First-principles data

barium bismuth indium selenide (Ba2BiInSe5) in #36, V_Se, position 4a, x/a = 0, y/b = 0.5, z/c = 0.91 by r²SCAN+rVV10 with HSE06 band edges (remark: further charges may be stable) → (2+/0) thermodynamic transition level above the valence band edge 0.83 eV, (2+/0) thermodynamic transition level below the conduction band edge 0.95 eV
zircon-type yttrium phosphate, Ni_Y by r²SCAN with HSE06 band edges → (2−/3−) thermodynamic transition level above the valence band edge 7.22 eV, (2−/3−) thermodynamic transition level below the conduction band edge 0.60 eV
4H-silicon carbide, vanadium substituting for silicon paired with carbon on the silicon site by HSE06 → (+/0) thermodynamic transition level above the valence band edge 0.94 eV, (+/0) thermodynamic transition level below the conduction band edge 2.20 eV, (0/−) thermodynamic transition level above the valence band edge 2.04 eV, (0/−) thermodynamic transition level below the conduction band edge 1.10 eV
BaNb2O6 (barium metaniobate) in #55, Cl_O, Wyckoff site 4h, x = 0.2, y = 0.54, z = 0.5 by r²SCAN with HSE06 band edges (remark: further charges may be stable) → (+/0) thermodynamic transition level above the valence band edge 3.59 eV
a-Si3N4, Ga_Si, mean value for the sites sampled by HSE06 (remark: this method failed its lab check in oxides; a learned potential made the glass; the carrier often lies away from the defect) → (0/−) thermodynamic transition level above the valence band edge 0.71 eV, (0/−) thermodynamic transition level below the conduction band edge 3.50 eV, (−/2−) thermodynamic transition level above the valence band edge 3.29 eV, (−/2−) thermodynamic transition level below the conduction band edge 0.92 eV, (2−/3−) thermodynamic transition level above the valence band edge 3.68 eV, (2−/3−) thermodynamic transition level below the conduction band edge 0.53 eV
low clinoenstatite magnesium metasilicate, V_O, Wyckoff 4e, x = 0.39, y = 0.22, z = 0.51 by HSE06 (remark: further charges may be stable) → (2+/0) thermodynamic transition level above the valence band edge 3.24 eV, (2+/0) thermodynamic transition level below the conduction band edge 3.50 eV, (0/−) thermodynamic transition level above the valence band edge 6.60 eV, (0/−) thermodynamic transition level below the conduction band edge 0.13 eV
tungstenite (tungsten disulfide) in #194, Y_W by r²SCAN+rVV10 with HSE06 band edges (remark: further charges may be stable) → (0/−) thermodynamic transition level above the valence band edge 0.13 eV, (0/−) thermodynamic transition level below the conduction band edge 1.45 eV
C (carbon) in #227, Pd_C by HSE06 → (2+/+) thermodynamic transition level above the valence band edge 1.03 eV, (2+/+) thermodynamic transition level below the conduction band edge 4.27 eV, (+/0) thermodynamic transition level above the valence band edge 2.30 eV, (+/0) thermodynamic transition level below the conduction band edge 3.01 eV, (0/−) thermodynamic transition level above the valence band edge 3.68 eV, (0/−) thermodynamic transition level below the conduction band edge 1.63 eV